Computed values

DFT (r2SCAN) gives the scandium titanium arsenide ScTi₇As₈ (Cm, no. 8) a volume of the conventional unit cell of 566.3 Å³ and a number of atoms in the cell of 32.
DFT (r2SCAN) predicts that Ba₃Mg₂Cu₂Bi₄ intermetallic (P3̄m1, no. 164) has a unit cell volume of 354.7 Å³ and a number of formula units Z of 1.
DFT (r2SCAN) predicts that AgTe2O6 (P-31m) has a volume of the conventional unit cell of 128.3 Å³ and a number of atoms in the cell of 9.
DFT (PBEsol) gives Cs2Ag2TiTe4 (P2) a volume of the unit cell of 310.5 Å³, a number of formula units Z of 1 and a volume per atom of 34.51 Å³.
AM05 gives ReO3-type aluminium trifluoride a cell volume V of 47.07 Å³, a number of formula units Z of 1 and a volume per atom of 11.77 Å³.
DFT (r2SCAN) gives Cu2GaSbSe4 (I-42m) a volume of the conventional unit cell of 388.2 Å³ and a number of formula units Z of 2.
DFT (r2SCAN) gives the lead magnesium oxide PbMg₂O₄ (Pmma, no. 51) a unit cell volume of 503.6 Å³, a number of atoms in the cell of 42 and a volume per atom of 11.99 Å³.
r²SCAN+rVV10 predicts that CsSiI₃ (R3m, no. 160) has a volume of the conventional unit cell (hexagonal axes) of 615.5 Å³ and a number of formula units Z of 3.
DFT (r2SCAN) predicts that the scandium zirconium molybdenum carbide Sc₃Zr₂Mo₄C₉ (R3̄m, no. 166) has a volume of the conventional unit cell (hexagonal axes, 54 atoms) of 614.5 Å³.
SCAN predicts that digallium trisulfide (Imm2, no. 44) has a volume of the conventional unit cell of 217.0 Å³ and a number of formula units Z of 2.
r²SCAN+D4 predicts that the mercury aluminum bromide Hg₇Al₂Br₈ (P1̄, no. 2) has a unit cell volume (17 atoms) of 546.9 Å³.
DFT (r2SCAN) predicts that Mg2La3Pt2AuIn (Amm2) has a unit cell volume of 434.3 Å³ and a number of atoms in the cell of 18.
DFT (PBEsol) predicts that copper indium selenide (P4̄m2, no. 115) has a unit cell volume of 96.58 Å³ and a number of formula units Z of 1.
HISS+SOC gives PbHg₄SeTe₄ (Imm2, no. 44) a unit cell volume (20 atoms) of 706.9 Å³ and a volume per atom of 35.34 Å³.
DFT (PBEsol) gives Hf₂Zr₄CP₅ (P3m1, no. 156) a cell volume of 202.1 Å³ and a number of formula units Z of 1.
hybrid DFT (HSE06) predicts that Rb₂MgIBr₃ (Immm, no. 71) has a conventional cell volume of 534.1 Å³ and a number of formula units Z of 2.
DFT (r2SCAN) predicts that the tantalum vanadium oxide TaVO₅ (P4/n, no. 85) has a cell volume (Z = 2) of 181.7 Å³.
DFT (r2SCAN) gives GaTiSbO₆ (P4₂nm, no. 102) a volume of the conventional unit cell (Z = 2) of 191.9 Å³.
SevenNet-l3i5 (machine-learned potential) predicts that Hf2TiVN4 (R-3m) has a cell volume (hexagonal axes, Z = 3) of 250.2 Å³.
r²SCAN+rVV10 predicts that Ba7Bi3O2 (I4/mmm) has a unit cell volume (24 atoms) of 835.0 Å³.
MACE-MPA-0+D3(BJ) (machine-learned potential) gives HfZrNiS4 (Cm) a volume of the unit cell (14 atoms) of 258.9 Å³.
DFT (PBEsol) gives HfTa₃Si₂Ge₂ (Pm, no. 6) a volume of the unit cell (Z = 1) of 130.1 Å³.
r²SCAN+rVV10 gives Sr₂Mg₁₂Mn₄Rh₉Pd₈ (P3̄m1, no. 164) a unit cell volume (35 atoms) of 584.9 Å³.
DFT (PBEsol) gives the titanium iron ruthenium silicide Ti₃Fe₂Ru₄Si₃ (Imm2, no. 44) a volume of the conventional unit cell of 300.0 Å³, a number of formula units Z of 2 and a volume per atom of 12.50 Å³.